First-principles data

Q: What does r2SCAN give for CaCl6Li2Mg (R3)?
A: The volume of the conventional unit cell (hexagonal axes, Z = 3) is 649.2 Å³.

Task: estimate the r2SCAN result for La3Pt2 (R-3).
Answer: volume of the conventional unit cell (hexagonal axes) 1258 Å³ and number of atoms in the cell 45

Task: estimate the GFN1-xTB (tight binding) result for Co4GeSi3 (R3).
Answer: conventional cell volume (hexagonal axes) 278.1 Å³, number of formula units Z 3 and volume per atom 11.59 Å³

Task: estimate the r2SCAN result for CsCl-type AgGd.
Answer: unit cell volume 48.96 Å³ and number of formula units Z 1

Task: estimate the SOGGA result for Mn3NbRu3Ta2Ti3 (Cmm2).
Answer: volume of the unit cell 334.9 Å³ and number of formula units Z 2

Q: What does r2SCAN give for CaGd2O4 (Fd-3m)?
A: The conventional cell volume is 922.3 Å³ and the number of formula units Z is 8.

Q: What does PBE give for Ti6ZnAl (P-6m2)?
A: The cell volume (Z = 1) is 132.2 Å³.

Q: What does PBE give for ordered Si0.25Ge0.75S2 (C2)?
A: The unit cell volume is 592.7 Å³, the number of atoms in the cell is 24 and the volume per atom is 24.70 Å³.